First-principles data

formula  space group  method  net moment [μB/atom]
BaAg2Bi2  P4/nmm  r2SCAN+rVV10  0.0